First-principles data

half-Heusler ZrIrAs (F-43m) | DFT (r2SCAN) | volume of the unit cell 229.9 Å³ | number of atoms in the cell 12